Calculated properties

When Mg2Co (space group Fm-3m) is calculated with DFT (r2SCAN), the volume of the unit cell is 253.7 Å³, the number of formula units Z is 4 and the volume per atom is 21.14 Å³.
We ran DFT (PBEsol) on Y2B2O4SeS (space group Cm) and found that its volume of the unit cell is 372.3 Å³ and its number of formula units Z is 2.
When Zr2Pt2PbSi (space group R3m) is calculated with DFT (PBEsol), the volume of the unit cell (hexagonal axes, Z = 3) is 365.6 Å³.
We ran DFT (PBEsol) on Cu2CdGeS2Te2 (space group C2) and found that its volume of the unit cell is 372.7 Å³ and its number of atoms in the cell is 16.
When KAc3P2Te2 (space group R-3m) is calculated with r2SCAN+rVV10, the volume of the unit cell (hexagonal axes) is 848.9 Å³ and the number of formula units Z is 3.
When Co2AlSi (space group Fm-3m) is calculated with vdW-DF2, the volume of the unit cell (16 atoms) is 186.2 Å³ and the volume per atom is 11.63 Å³.
When K5AtO6 (space group C2/m) is calculated with DFT (r2SCAN), the volume of the unit cell (24 atoms) is 430.8 Å³.
When LiZn2AlS4 (space group I-4) is calculated with hybrid DFT (HSE06), the volume of the unit cell is 316.2 Å³, the number of formula units Z is 2 and the volume per atom is 19.76 Å³.
When rock-salt SnAs is calculated with SCAN+rVV10, the volume of the unit cell (8 atoms) is 188.1 Å³.
When ScPt9Sn2 (space group P4/mmm) is calculated with DFT (r2SCAN), the volume of the unit cell is 193.3 Å³ and the number of formula units Z is 1.
When Ca3SeC3 (space group P-6m2) is calculated with PET-MAD-S 1.6+D3(BJ) (machine-learned potential), the volume of the unit cell (7 atoms) is 130.6 Å³.
When K5NaSb2 (space group P3m1) is calculated with PET-OMAD-S (machine-learned potential), the volume of the unit cell is 318.5 Å³ and the number of formula units Z is 1.
We ran DFT (PBE) on BaSrF4 (space group P4/mmm) and found that its volume of the unit cell is 111.8 Å³ and its number of formula units Z is 1.
We ran DFT (r2SCAN) on Sr2CoMnO5 (space group Pmc21) and found that its volume of the unit cell (Z = 2) is 236.5 Å³.
We ran hybrid DFT (HSE06) on W2Co3Cu (space group R-3m) (remark: doubtful: the cells may be in different spin or electronic states, so their differences needn't come from the stated change) and found that its volume of the unit cell (hexagonal axes, 18 atoms) is 228.3 Å³.
We ran DFT-LDA on Y2TeSe2 (space group C2/m) and found that its volume of the unit cell is 574.2 Å³, its number of formula units Z is 4 and its volume per atom is 28.71 Å³.
When Sr2MnTeO6 (space group C2/m) is calculated with PET-OMat-S (machine-learned potential), the volume of the unit cell (20 atoms) is 270.6 Å³.
When CdHg2Zn3Se6 (space group Pmm2) is calculated with DFT (r2SCAN), the volume of the unit cell (12 atoms) is 310.7 Å³ and the volume per atom is 25.89 Å³.
When SbTe2 (space group C2/m) is calculated with r2SCAN+rVV10, the volume of the unit cell is 398.5 Å³ and the number of atoms in the cell is 12.
We ran DFT (r2SCAN) on CoAgCu4 (space group P4mm) and found that its volume of the unit cell (6 atoms) is 74.42 Å³ and its volume per atom is 12.40 Å³.
We ran DFT (PBEsol) on ScPdCu3Ni (space group R3m) and found that its volume of the unit cell (hexagonal axes, Z = 3) is 233.5 Å³ and its volume per atom is 12.97 Å³.
We ran r2SCAN+rVV10 on Sr2Sn2As2P (space group C2/m) and found that its volume of the unit cell is 404.5 Å³, its number of atoms in the cell is 14 and its volume per atom is 28.89 Å³.
We ran DFT (r2SCAN) on TaPd2Cu (space group I4/mmm) and found that its volume of the unit cell (8 atoms) is 116.1 Å³.
We ran DFT (PBEsol) on Sr2Cu3O5 (space group Immm) and found that its volume of the unit cell is 245.0 Å³ and its number of formula units Z is 2.
We ran HSE06+D3 on In7Sb24AsS48 (space group Cm) and found that its volume of the unit cell is 3896 Å³ and its number of atoms in the cell is 160.
We ran DFT (r2SCAN) on Sc2Mg3Fe2 (space group Cmmm) and found that its volume of the unit cell (14 atoms) is 278.5 Å³.
We ran DFT (r2SCAN) on Y2PdAg (space group P4/mmm) and found that its volume of the unit cell is 90.46 Å³, its number of formula units Z is 1 and its volume per atom is 22.61 Å³.
We ran DFT (PBEsol) on Fr4ZnSb2 (space group R-3m) and found that its volume of the unit cell (hexagonal axes, Z = 3) is 1100 Å³.
We ran PBEsol+D3 on Zn4S3O (space group Cm) and found that its volume of the unit cell (Z = 2) is 272.8 Å³.
When In4GaSb5 (space group I-4) is calculated with DFT (r2SCAN), the volume of the unit cell is 676.8 Å³, the number of formula units Z is 2 and the volume per atom is 33.84 Å³.
When NaAgAl2O4 (space group Pc) is calculated with DFT (r2SCAN), the volume of the unit cell (Z = 2) is 200.2 Å³.
We ran DFT (PBE) on CdZn5S5Se (space group P3m1) and found that its volume of the unit cell (Z = 1) is 260.1 Å³.